Computed values

TaZrSe2Te2 (P-3m1, trigonal), at 2 GPa by r2SCAN+D3(BJ) → volume 24.8 Å^3/atom
ErSi/Si (001) metal-semiconductor junction, with F segregated at the interface by r²SCAN → energy per unit interface area -0.06 J/m^2
Sc6PSe5 (C2/m, monoclinic) by r²SCAN → unscreened free-electron (Drude) plasma energy 2.67 eV, smallest principal Drude plasma energy ħω_p 2.12 eV, lowest-energy plasmon 18.29 eV, −Re(ε)/Im(ε) at a wavelength of 633 nm 0.43, αs (opaque sample) 52 %, luminous transmittance of a 10 nm thick film 72 %
AgSr2NaCl6 (R3, rhombohedral) by r²SCAN → lowest zone-center optical phonon frequency (negative if imaginary) 52.17 cm-1, mean high-frequency relative permittivity 2.718, static refractive index n(0) averaged over directions 1.649, linear birefringence (e-ray index minus o-ray index) -0.009
fcc Gd by r²SCAN → formation enthalpy 0.06 eV atom⁻¹
CsCl-type CsI (Pm-3m) by PBEsol → longitudinal velocity of sound 2.23 km s⁻¹, S-wave velocity VS 1.30 km s⁻¹, Debye temperature θD 119 K; vs experimental value: longitudinal speed of sound 2.225 km/s (CsCl type, 286 K, Hill average of single-crystal elastic constants, ultrasonic pulse), transverse speed of sound 1.276 km/s (CsCl type, 286 K, Hill average from single-crystal constants, ultrasonic pulse), Debye temperature 124 K (single crystal)
UCuKTe3 (Cmcm, orthorhombic) by r2SCAN+rVV10 → magnetization M 0.00 Bohr magnetons per atom
MgNi4CoO8 (P-1) by r2SCAN+U → elastic modulus c24 -10.5 GPa, elastic modulus c25 0.7 GPa, elastic modulus c26 -0.9 GPa, elastic modulus c34 -17.4 GPa, elastic modulus c35 -2.0 GPa, elastic modulus c36 0.6 GPa
Y3SbO6 (I213) by HSE06 → computed Eg 3.53 eV
Li3Y(BO3)2 (P21/c) by r²SCAN → average volume of lithium atoms by Bader partitioning 3.0 Å3, average volume of yttrium atoms by Bader partitioning 12.2 Å3, average volume of boron atoms by Bader partitioning 1.6 Å3, average volume of oxygen atoms by Bader partitioning 16.4 Å3
hcp Cd, at 3 GPa by r²SCAN (remark: without LO-TO splitting) → top zone-centre optical mode 125 cm-1
HfSe2S (P2_1/m, monoclinic) by r2SCAN+rVV10 → ρ_calc 6.86 g/cm3, formation energy ΔEcp relative to the most competing phases -6 meV per atom, cohesive energy Ec 5.06 eV atom⁻¹
Mg2GeO4 (Fddd) by r²SCAN → formation enthalpy -2.44 eV atom⁻¹
InBa5Si2 (I4/mcm, tetragonal) by r²SCAN → occupation n_3p per Si atom 4.0, Si 3p-band center vs. EF (occupied states) -1.43 eV
Au6HfMg5 (Immm, orthorhombic) by r²SCAN → interband imaginary permittivity ε″ at 0.5 eV 138, interband imaginary permittivity ε″ at 0.75 eV 74, interband imaginary permittivity ε″ at 1 eV 57, interband imaginary permittivity ε″ at 1.25 eV 38, interband imaginary permittivity ε″ at 1.5 eV 26, interband imaginary permittivity ε″ at 2 eV 14
double perovskite NbYbSr2O6 by r²SCAN → occupation n_2p per O atom 5.0, DOS-weighted average of E − E_VBM over occupied O 2p states -2.30 eV
Li2NaAsS4 (Pmn2_1, orthorhombic) by r²SCAN → electron effective mass along the b axis 1.3 m_0, effective mass of electrons along the crystallographic c axis 1.4 m_0, electron effective mass me* along the a direction 1.8 m_0
hexagonal MoS2 (0001)/tetragonal Si3Ge (112) [diamond structure (110)] by r2SCAN+rVV10 with HSE06 band edges → band offset VBM(film) − VBM(substrate) -0.266 eV, band offset CBM(film) − CBM(substrate) 0.355 eV
Rb2TaNbO6 (Imm2), +1.12% shear strain between [010] and [100] by HSE06 → computed lowest direct band-gap energy E_dir 3.857 eV, energy difference ΔE with respect to the unstrained lattice 0.552 meV per atom, shearing stress (τ) 1.193 GPa
CsBH2F2 (P1, triclinic) by PBEsol → mean high-frequency relative permittivity 2.116, static refractive index n(0) averaged over directions 1.455
C15H21NO2 (P-1, triclinic) by r2SCAN+rVV10 → average electron effective mass 9.10 m_0
InHg2CsCl8 (P-1, triclinic) by r2SCAN+rVV10 → E_above_hull 63 meV per atom, cohesive energy Ec 2.56 eV atom⁻¹, ρ_calc 4.45 g/cm3, ΔHf (incl. SOC) -1.274 eV atom⁻¹
Ca2Cu3AuAl4 (P-4m2) by r²SCAN → shear modulus G 32.3 GPa, elastic modulus (E) 85.4 GPa, ν 0.32, ρ_calc 5.22 g/cm3, bulk modulus 79.3 GPa, universal anisotropy index (5G_V/GR + KV/KR − 6) 0.16
Tl(0001) on N-ended Ta2N(0001) (ε-Fe2N structure) by r2SCAN+rVV10 → separation work 0.85 J/m^2, interfacial work of adhesion (bounded above by 2γ of the metal) 0.85 J/m^2, Young contact angle θY 36 °, interfacial separation 2.31 Å
CoGdTeO6 (P-31c, trigonal) by r2SCAN+U → average electron effective mass 5.40 m_0
LaNbO6Te (P-1, triclinic) by HSE06 → formation enthalpy -2.51 eV atom⁻¹
Zr6PtGa (Pm-3) by r²SCAN → absorption cross section per particle volume (C_abs/V) for a small sphere immersed in water, 400 to 700 nm 15 μm²/μm³, absorption cross section per particle volume (C_abs/V) for a small sphere immersed in water, 700 to 1350 nm 3.3 μm²/μm³
W2CrTe2Se4 (Pc, monoclinic) by r2SCAN+rVV10 → vibrational Helmholtz free energy at 50 K 31 meV per atom, vibrational Helmholtz free energy at 100 K 27 meV per atom, vibrational Helmholtz free energy at 298 K -21 meV per atom, vibrational Helmholtz free energy at 600 K -155 meV per atom, vibrational Helmholtz free energy at 1000 K -392 meV per atom
BiO2 (C2/c, monoclinic) by r²SCAN → energy spacing of the two uppermost valence bands 0.07 eV
NiS (P4_2/mnm, tetragonal) by r²SCAN → average volume of nickel atoms by Bader partitioning 11.7 Å3, average volume of sulfur atoms by Bader partitioning 20.3 Å3
InAgBa3 (Cmcm, orthorhombic) by r2SCAN+rVV10 → volume 41.4 Å^3/atom
Mn4ZrAs2 (P4_2/mnm, tetragonal) by r²SCAN → abs(CQ) for Mn 33.5 MHz, max. NQR freq. (Mn) 9.95 MHz, principal component of the electric field gradient at the arsenic site 4.27 ×10²¹ V/m², asymmetry parameter of the electric field gradient at As 0.10, abs(CQ) for As 32.1 MHz, max. NQR freq. (As) 16.1 MHz